cobalt orthovanadate in Cmc2₁, orthorhombic was studied in r2SCAN+U and HSE06, where its stiffness matrix element C44 equals 56.3 GPa, its stiffness matrix element C55 equals 66.4 GPa and its stiffness matrix element C66 equals 57.1 GPa. SrPd₂Zn in R3̄m, rhombohedral was studied in DFT-r2SCAN, where its stiffness matrix element C11 equals 126 GPa, its stiffness matrix element C12 equals 46.4 GPa, its stiffness matrix element C13 equals 27.6 GPa, its stiffness matrix element C33 equals 85.0 GPa, its stiffness matrix element C44 equals 16.0 GPa and its stiffness matrix element C14 equals 3.2 GPa. Within DFT-r2SCAN, Ti₂FePt₉ in P4/mmm, tetragonal is found to have a stiffness matrix element C11 of 364 GPa, a stiffness matrix element C12 of 200 GPa, a stiffness matrix element C13 of 200 GPa, a stiffness matrix element C33 of 361 GPa, a stiffness matrix element C44 of 135 GPa and a stiffness matrix element C66 of 136 GPa. Within DFT-r2SCAN, Ti2B3 in Cmcm is found to have a stiffness matrix element C11 of 444 GPa, a stiffness matrix element C12 of 116 GPa, a stiffness matrix element C13 of 99.1 GPa, a stiffness matrix element C22 of 561 GPa, a stiffness matrix element C23 of 56.1 GPa and a stiffness matrix element C33 of 626 GPa. C₇H₄FeN₃O₂S₂ in P1̄, triclinic was studied in r2SCAN+rVV10, where its stiffness matrix element C44 equals 4.4 GPa, its stiffness matrix element C55 equals 5.0 GPa, its stiffness matrix element C66 equals 3.4 GPa, its stiffness matrix element C14 equals -1.4 GPa, its stiffness matrix element C15 equals 1.2 GPa and its stiffness matrix element C16 equals -2.2 GPa. Within r2SCAN+U, iron antimonate in Cmmm, orthorhombic is found to have a stiffness matrix element C44 of 100 GPa, a stiffness matrix element C55 of 117 GPa and a stiffness matrix element C66 of 45.0 GPa. Within DFT-r2SCAN, Al(SeO₄)F in C2/c, monoclinic is found to have a stiffness matrix element C11 of 96.5 GPa, a stiffness matrix element C12 of 61.9 GPa, a stiffness matrix element C13 of 47.1 GPa, a stiffness matrix element C22 of 152 GPa, a stiffness matrix element C23 of 43.7 GPa and a stiffness matrix element C33 of 188 GPa. TlZnPO4 in P21 was studied in DFT-r2SCAN, where its stiffness matrix element C46 equals 2.5 GPa. Within DFT-r2SCAN, Hf₄NiP in P4/mcc, tetragonal is found to have a stiffness matrix element C11 of 237 GPa, a stiffness matrix element C12 of 130 GPa, a stiffness matrix element C13 of 88.9 GPa, a stiffness matrix element C33 of 240 GPa, a stiffness matrix element C44 of 85.8 GPa and a stiffness matrix element C66 of 48.3 GPa. Within DFT-r2SCAN, Ag₂GaSe₂S in Cc, monoclinic is found to have a stiffness matrix element C46 of -4.4 GPa. Within DFT-r2SCAN, Y4Mg3Pd in P4/mmm is found to have a stiffness matrix element C11 of 84.5 GPa, a stiffness matrix element C12 of 38.7 GPa, a stiffness matrix element C13 of 41.2 GPa, a stiffness matrix element C33 of 58.1 GPa, a stiffness matrix element C44 of 29.2 GPa and a stiffness matrix element C66 of 39.6 GPa. Within r2SCAN+rVV10, C₁₀H₂₀CaN₂O₈S₂ in P1̄, triclinic is found to have a stiffness matrix element C24 of -15.9 GPa, a stiffness matrix element C25 of -4.3 GPa, a stiffness matrix element C26 of -5.4 GPa, a stiffness matrix element C34 of -17.3 GPa, a stiffness matrix element C35 of -19.3 GPa and a stiffness matrix element C36 of 4.6 GPa. LaCuSe₂ in P2₁/c, monoclinic was studied in r2SCAN+rVV10, where its stiffness matrix element C46 equals -1.7 GPa. CrTa2SeS5 in Cm was studied in r2SCAN+rVV10, where its stiffness matrix element C11 equals 162 GPa, its stiffness matrix element C12 equals 54.3 GPa, its stiffness matrix element C13 equals 10.8 GPa, its stiffness matrix element C22 equals 164 GPa, its stiffness matrix element C23 equals 9.1 GPa and its stiffness matrix element C33 equals 43.2 GPa. Ca₂Cu₃ZnGe₄ in P4̄m2, tetragonal was studied in DFT-r2SCAN, where its stiffness matrix element C11 equals 130 GPa, its stiffness matrix element C12 equals 44.3 GPa, its stiffness matrix element C13 equals 67.8 GPa, its stiffness matrix element C33 equals 138 GPa, its stiffness matrix element C44 equals 35.9 GPa and its stiffness matrix element C66 equals 38.5 GPa. Within r2SCAN+rVV10, Sr6RhIr in Amm2 is found to have a stiffness matrix element C11 of 37.5 GPa, a stiffness matrix element C12 of 18.1 GPa, a stiffness matrix element C13 of 10.9 GPa, a stiffness matrix element C22 of 53.9 GPa, a stiffness matrix element C23 of 17.3 GPa and a stiffness matrix element C33 of 28.4 GPa. BaSn₂O₃ in C2/c, monoclinic was studied in DFT-r2SCAN, where its stiffness matrix element C44 equals 19.2 GPa, its stiffness matrix element C55 equals 18.7 GPa, its stiffness matrix element C66 equals 12.0 GPa, its stiffness matrix element C15 equals -7.0 GPa, its stiffness matrix element C25 equals -3.1 GPa and its stiffness matrix element C35 equals -6.3 GPa. Within DFT-r2SCAN, DyTl in Pm3̄m, cubic is found to have a stiffness matrix element C11 of 72.4 GPa, a stiffness matrix element C12 of 56.6 GPa and a stiffness matrix element C44 of 35.4 GPa. Within DFT-r2SCAN, SrAg(SO₄)₂ in P1̄, triclinic is found to have a stiffness matrix element C44 of 24.4 GPa, a stiffness matrix element C55 of 32.9 GPa, a stiffness matrix element C66 of 26.8 GPa, a stiffness matrix element C14 of -12.0 GPa, a stiffness matrix element C15 of 2.8 GPa and a stiffness matrix element C16 of 4.8 GPa. BaIrSi in Cmce, orthorhombic was studied in DFT-r2SCAN, where its stiffness matrix element C44 equals 50.0 GPa, its stiffness matrix element C55 equals 12.0 GPa and its stiffness matrix element C66 equals 10.4 GPa. BaFe(SeO₄)₂ in P1̄, triclinic was studied in r2SCAN+U, where its stiffness matrix element C45 equals 1.7 GPa, its stiffness matrix element C46 equals 1.1 GPa and its stiffness matrix element C56 equals 9.9 GPa. YRuSi₂ in P2₁/m, monoclinic was studied in DFT-r2SCAN, where its stiffness matrix element C46 equals -4.9 GPa. TiGeSe₃ in P1̄, triclinic was studied in r2SCAN+rVV10, where its stiffness matrix element C44 equals 11.3 GPa, its stiffness matrix element C55 equals 10.3 GPa, its stiffness matrix element C66 equals 39.8 GPa, its stiffness matrix element C14 equals -0.1 GPa, its stiffness matrix element C15 equals 4.3 GPa and its stiffness matrix element C16 equals 1.4 GPa. Within r2SCAN+rVV10, Pd₂S₃ in Cmcm, orthorhombic is found to have a stiffness matrix element C11 of 106 GPa, a stiffness matrix element C12 of 22.1 GPa, a stiffness matrix element C13 of 57.3 GPa, a stiffness matrix element C22 of 31.6 GPa, a stiffness matrix element C23 of 11.7 GPa and a stiffness matrix element C33 of 117 GPa. Within r2SCAN+rVV10, Sr₂SnSbAs in P2₁/m, monoclinic is found to have a stiffness matrix element C44 of 20.1 GPa, a stiffness matrix element C55 of 13.9 GPa, a stiffness matrix element C66 of 9.9 GPa, a stiffness matrix element C15 of 2.6 GPa, a stiffness matrix element C25 of -0.2 GPa and a stiffness matrix element C35 of 0.1 GPa. Ti3CP in Cmcm was studied in DFT-r2SCAN, where its stiffness matrix element C44 equals 115 GPa, its stiffness matrix element C55 equals 147 GPa and its stiffness matrix element C66 equals 161 GPa. CsCuAlF6 in Pnma was studied in DFT-r2SCAN, where its stiffness matrix element C11 equals 102 GPa, its stiffness matrix element C12 equals 31.2 GPa, its stiffness matrix element C13 equals 18.5 GPa, its stiffness matrix element C22 equals 132 GPa, its stiffness matrix element C23 equals 34.3 GPa and its stiffness matrix element C33 equals 78.5 GPa. Cs₃OAt in P6₃/mmc, hexagonal was studied in r2SCAN+rVV10, where its stiffness matrix element C11 equals 21.4 GPa, its stiffness matrix element C12 equals 7.7 GPa, its stiffness matrix element C13 equals 4.2 GPa, its stiffness matrix element C33 equals 32.0 GPa and its stiffness matrix element C44 equals 5.3 GPa. Sr₂BiV₃O₁₁ in P1̄, triclinic was studied in DFT-r2SCAN, where its stiffness matrix element C24 equals 8.5 GPa, its stiffness matrix element C25 equals 1.2 GPa, its stiffness matrix element C26 equals 5.1 GPa, its stiffness matrix element C34 equals 2.5 GPa, its stiffness matrix element C35 equals -3.0 GPa and its stiffness matrix element C36 equals 1.9 GPa. NiCu in P-3m1 was studied in DFT-r2SCAN, where its stiffness matrix element C11 equals 292 GPa, its stiffness matrix element C12 equals 163 GPa, its stiffness matrix element C13 equals 110 GPa, its stiffness matrix element C33 equals 328 GPa, its stiffness matrix element C44 equals 55.7 GPa and its stiffness matrix element C14 equals -4.4 GPa. Within r2SCAN+U, BiCoRuO₆ in P312, trigonal is found to have a stiffness matrix element C11 of 282 GPa, a stiffness matrix element C12 of 116 GPa, a stiffness matrix element C13 of 86.7 GPa, a stiffness matrix element C33 of 147 GPa, a stiffness matrix element C44 of 81.0 GPa and a stiffness matrix element C15 of 16.8 GPa. NH₄LiBeF₄ in Pna2₁, orthorhombic was studied in DFT-r2SCAN, where its stiffness matrix element C11 equals 54.4 GPa, its stiffness matrix element C12 equals 23.4 GPa, its stiffness matrix element C13 equals 32.0 GPa, its stiffness matrix element C22 equals 49.6 GPa, its stiffness matrix element C23 equals 29.1 GPa and its stiffness matrix element C33 equals 55.7 GPa.